DFT results

DFT (r2SCAN) run on Na15Pb4 (space group I-43d, cubic) finished: real part of the dielectric function at 633 nm = -3.7, imaginary part of the dielectric function at 633 nm = 17
DFT (r2SCAN) run on Sc2Cu4As5 (space group I4/mmm) finished: real part of the dielectric function at 633 nm = -3.0, imaginary part of the dielectric function at 633 nm = 17
DFT (r2SCAN) run on Pd8PtTe2 (space group C2/m, monoclinic) finished: real part of the dielectric function at 633 nm = -8.5, imaginary part of the dielectric function at 633 nm = 21
r2SCAN+rVV10 run on Sr2CaRh (space group Cmcm) finished: real part of the dielectric function at 633 nm = -4.5, imaginary part of the dielectric function at 633 nm = 12
DFT (r2SCAN) run on Ca2MgPd3As4 (space group P-4m2, tetragonal) finished: real part of the dielectric function at 633 nm = -1.0, imaginary part of the dielectric function at 633 nm = 6.0
DFT (r2SCAN) run on ScFe2Si2 (space group I4/mmm, tetragonal) finished: real part of the dielectric function at 633 nm = 0.74, imaginary part of the dielectric function at 633 nm = 17
DFT (r2SCAN) run on Sc2Co3Ru (space group P63/mmc) finished: real part of the dielectric function at 633 nm = -3.1, imaginary part of the dielectric function at 633 nm = 26
DFT (r2SCAN) run on Zr4RuCu3 (space group P4/mmm, tetragonal) finished: real part of the dielectric function at 633 nm = -6.3, imaginary part of the dielectric function at 633 nm = 15
DFT (r2SCAN) run on BaAu (space group Fm-3m, cubic) finished: real part of the dielectric function at 633 nm = -14, imaginary part of the dielectric function at 633 nm = 7.7
DFT (r2SCAN) run on YNi2Cu4 (space group I4/mmm, tetragonal) finished: real part of the dielectric function at 633 nm = -5.1, imaginary part of the dielectric function at 633 nm = 17
DFT (r2SCAN) run on BaZnAl2 (space group R-3m, rhombohedral) finished: real part of the dielectric function at 633 nm = 2.0, imaginary part of the dielectric function at 633 nm = 21
r2SCAN+rVV10 run on PtRhTe2 (space group R3m, rhombohedral) finished: real part of the dielectric function at 633 nm = -5.5, imaginary part of the dielectric function at 633 nm = 18
DFT (r2SCAN) run on Mo3B2 (space group Immm, orthorhombic) finished: real part of the dielectric function at 633 nm = 1.0, imaginary part of the dielectric function at 633 nm = 24
DFT (r2SCAN) run on Ni4IrPd3 (space group I4/mmm) finished: real part of the dielectric function at 633 nm = -18, imaginary part of the dielectric function at 633 nm = 22
DFT (r2SCAN) run on La2Rh4PdSb3 (space group P-4m2, tetragonal) finished: real part of the dielectric function at 633 nm = 0.22, imaginary part of the dielectric function at 633 nm = 16
DFT (r2SCAN) run on CaAlSi2 (space group P-3m1, trigonal) finished: real part of the dielectric function at 633 nm = 15, imaginary part of the dielectric function at 633 nm = 12